DFT results

Formula & Symmetry & Method & Net moment per formula unit [μB] \\
\hline
Co4Al3Fe & P4/mmm & PW91 & 5.29 \\